SnAu₃Sr in P4/nmm by SevenNet-0 (machine-learned potential) => volume of the unit cell (10 atoms) 249.1 Å³
Ti₃Zr₃SiAs₂ in P6̄2m by DFT (PBEsol) => volume of the unit cell 154.4 Å³, number of atoms in the cell 9, volume per atom 17.15 Å³
antifluorite Li2Te in Fm-3m by r2SCAN+D3(BJ) => volume of the unit cell 267.1 Å³, number of atoms in the cell 12, volume per atom 22.26 Å³
VTiZr₂As₂ in Immm by DFT (PBEsol) => volume of the unit cell (12 atoms) 200.1 Å³, volume per atom 16.68 Å³